crystal	space group	functional	remark	result
InNi$_{2}$Sn	Pmm2, No. 25	r²SCAN	-	formation energy relative to the convex hull 30 meV atom⁻¹; crystal binding energy relative to isolated atoms 3.95 eV atom⁻¹; total DOS at the Fermi energy 0.52 per eV per atom; γ$_{bare}$ 4.92 mJ/(mol K²); density 8.58 g/cc; formation enthalpy with spin-orbit coupling -0.213 eV atom⁻¹
P$_{4}$Rh$_{6}$Sr	P$\bar{6}$m2, No. 187	r²SCAN	-	formation energy relative to the convex hull 102 meV atom⁻¹; crystal binding energy relative to isolated atoms 5.22 eV atom⁻¹; total DOS at the Fermi energy 0.49 per eV per atom; γ$_{bare}$ 12.6 mJ/(mol K²); density 8.68 g/cc
Ag$_{2}$AlSr$_{6}$	Fmmm, No. 69	r²SCAN	-	formation energy relative to the convex hull 40 meV atom⁻¹; crystal binding energy relative to isolated atoms 2.38 eV atom⁻¹; total DOS at the Fermi energy 0.69 per eV per atom; γ$_{bare}$ 14.58 mJ/(mol K²); density 3.70 g/cc
FeMn$_{7}$	Fm$\bar{3}$m, No. 225	r²SCAN	-	formation energy relative to the convex hull 59 meV atom⁻¹; crystal binding energy relative to isolated atoms 3.35 eV atom⁻¹; total DOS at the Fermi energy 0.68 per eV per atom; γ$_{bare}$ 12.80 mJ/(mol K²); density 6.79 g/cc
Ge$_{6}$Ho$_{4}$Ir$_{7}$	Im$\bar{3}$m, No. 229	r²SCAN	4f levels left out	formation energy relative to the convex hull 0.0 meV atom⁻¹; total DOS at the Fermi energy 0.30 per eV per atom; γ$_{bare}$ 11.9 mJ/(mol K²); density 14.04 g/cc; formation enthalpy with spin-orbit coupling -0.964 eV atom⁻¹
AsSSc$_{4}$Te$_{2}$	P2/m, No. 10	r²SCAN	-	formation energy relative to the convex hull 50 meV atom⁻¹; crystal binding energy relative to isolated atoms 4.91 eV atom⁻¹; total DOS at the Fermi energy 0.47 per eV per atom; γ$_{bare}$ 8.88 mJ/(mol K²); density 5.08 g/cc; formation enthalpy with spin-orbit coupling -1.598 eV atom⁻¹
Ba$_{2}$Ir$_{2}$Zn	Immm, No. 71	r²SCAN	-	formation energy relative to the convex hull 83 meV atom⁻¹; crystal binding energy relative to isolated atoms 4.22 eV atom⁻¹; total DOS at the Fermi energy 0.41 per eV per atom; γ$_{bare}$ 4.85 mJ/(mol K²); density 9.62 g/cc; formation enthalpy with spin-orbit coupling -0.258 eV atom⁻¹
Co$_{2}$Zn	Cmcm, No. 63	r²SCAN	-	formation energy relative to the convex hull 86 meV atom⁻¹; crystal binding energy relative to isolated atoms 3.59 eV atom⁻¹; total DOS at the Fermi energy 0.66 per eV per atom; γ$_{bare}$ 4.65 mJ/(mol K²); density 8.67 g/cc
In$_{5}$Pd$_{7}$	C2/m, No. 12	r²SCAN	-	formation energy relative to the convex hull 98 meV atom⁻¹; crystal binding energy relative to isolated atoms 3.88 eV atom⁻¹; total DOS at the Fermi energy 0.35 per eV per atom; γ$_{bare}$ 9.8 mJ/(mol K²); density 10.28 g/cc
Ag4GaAl	P-1	r²SCAN	-	formation energy relative to the convex hull 48 meV atom⁻¹; crystal binding energy relative to isolated atoms 2.99 eV atom⁻¹; total DOS at the Fermi energy 0.25 per eV per atom; γ$_{bare}$ 3.54 mJ/(mol K²); density 8.76 g/cc
Mg$_{2}$Sc$_{2}$Y	Cmcm, No. 63	r²SCAN	-	formation energy relative to the convex hull 34 meV atom⁻¹; crystal binding energy relative to isolated atoms 3.15 eV atom⁻¹; total DOS at the Fermi energy 0.98 per eV per atom; γ$_{bare}$ 11.60 mJ/(mol K²); density 2.97 g/cc
AlGa$_{3}$Ir$_{2}$Sc$_{2}$	Cm, No. 8	r²SCAN	-	formation energy relative to the convex hull 78 meV atom⁻¹; crystal binding energy relative to isolated atoms 5.12 eV atom⁻¹; total DOS at the Fermi energy 0.55 per eV per atom; γ$_{bare}$ 10.40 mJ/(mol K²); density 8.76 g/cc; formation enthalpy with spin-orbit coupling -0.819 eV atom⁻¹